Simulation summary

1. O6SbScTi in P-31c, Ti vacancy (VTi), at the chemical potential limit most favorable to the defect: r2SCAN with HSE06 band edges formation energy with Fermi level at valence band top (charge -4) 14.16 eV
2. AuCuHgS4Si in I-4: r2SCAN volume 20.5 Å³ per atom
3. intermetallic Mn3Fe13 in Amm2: r2SCAN energy of formation 0.08 eV per atom
4. tantalum gold carbide Ta3AuC2 in P6_3/mmc: r2SCAN shear modulus 114 GPa, Young's modulus 298 GPa, Poisson ratio 0.30, density 15.5 g/cm³, hydrostatic bulk modulus 252 GPa, universal anisotropy index 0.18
5. nickel thorium oxide Ni2ThO4 in P4/nmm: r2SCAN+U volume 11.7 Å³ per atom
6. Br6I2MnNa6 in Fm-3m: r2SCAN+U+rVV10 field gradient Vzz (Na) 0.34 ×10²¹ V/m², field gradient's asymmetry (Na) 0.79, quadrupole coupling size (Na) 0.862 MHz, highest NQR line (Na) 0.474 MHz, field gradient Vzz (Mn) 0.00 ×10²¹ V/m², field gradient Vzz (I) 0.00 ×10²¹ V/m²
7. SrNiP in P-6m2, on the lattice of SrPtP: PBEsol (remark: doubtful) net moment 0.00 μB per atom
8. yttrium indium germanide YInGe2 in P4/mmm: r2SCAN permittivity at 633 nm (ε1) -17, permittivity at 633 nm (ε2) 17
9. ScPSe3S in P-1: r2SCAN+rVV10 band centre from the valence band top (filled shells, S 3p) -2.47 eV
10. barium copper sulfide BaCu2S2 in I4_1/amd: r2SCAN mean Bader charge (Ba) 1.49 e, mean Bader charge (Cu) 0.36 e, mean Bader charge (S) -1.10 e
11. IrSbTe in P2_13, temp. 600 K: r2SCAN median free path (heat carriers) 36 nm, median speed (heat carriers) 2.4 km/s, median lifetime (heat carriers) 16 ps
12. Se4TeZn5 in I-4: LDA binding energy of a hydrogen-like donor 11.3 meV, orbital radius of a hydrogen-like donor 60.8 Å, static permittivity that screens a point charge 10.5